DFT results

crystal  space group  method  remark  result
barium plutonium tantalum oxide Ba2PuTaO6  C2/m  r²SCAN+U  -  cell volume V 315.6 Å³; number of atoms in the cell 20
Ag16Al15SbTe8Se24  P1  HSEsol  -  cell volume V 1635 Å³; number of formula units Z 1; volume per atom 25.55 Å³
B2 NiGa  Pm-3m  SevenNet-l3i5 (machine-learned potential)  -  cell volume V (2 atoms) 24.75 Å³
intermetallic PtMn  Pm-3m  hybrid DFT (HSE06)  not the ground state  cell volume V 30.76 Å³; number of atoms in the cell 2